crystal, symmetry, case, functional, result
MgO₃Sn, P2₁/m, in the unit cell of MgGeO₃, rVV10, min. optical phonon freq. at Γ (imag. as negative) 24.31 1/cm
Ca₂Ir₇P₃Sc, Cm, -, r2SCAN, N(EF) 0.53 per eV per atom
AlAsGa₂P₂, P3m1, +3.6% (0001) biaxial strain, MS0, theoretical bandgap energy 1.4 eV
Mg14TiVO16, P4/mmm, -, r2SCAN+U, average net Bader charge per Mg atom 1.74 e; average net Bader charge per Ti atom 1.51 e; average net Bader charge per V atom 1.45 e; average net Bader charge per O atom -1.71 e
Y2Co15Al2, R-3m, -, r2SCAN+SOC, anisotropy constant K 0.57 MJ/m³; magnetocrystalline anisotropy (MCA) 0.058 meV per magnetic atom; anisotropy field 1.3 T; magnetic hardness parameter √(K/(μ₀M_s²)) 0.76; theoretical (BH)_max 248 kJ/m³; magnetic polarization J (spin only) 1.12 T
Cu₆GeS₈Ta, P6₃mc, -, r2SCAN, minimum Cu–S interatomic distance 2.26 Å; minimum Ge–S interatomic distance 2.26 Å; minimum Ta–S interatomic distance 2.30 Å
rock-salt HfN, Fm-3m, "Mn substituting for Hf, 12.5% Mn", HSE06, "near-Fermi-level density of states (DOS, window half-width ≈ 0.4 eV) 0.228 states/eV per atom; spin polarization near EF -9.07 %; total spin magnetic moment of the cell 4.312 Bohr magnetons; maximum spin magnetic moment on a single atom 4.251 Bohr magnetons"
CaO₂(001) on a Sr₂Ge(100) substrate, -, -, r2SCAN+rVV10, interfacial work of separation 3.03 J/m^2; minimum atom–atom distance between film and substrate 1.80 Å; interfacial dipole energy 0.888 eV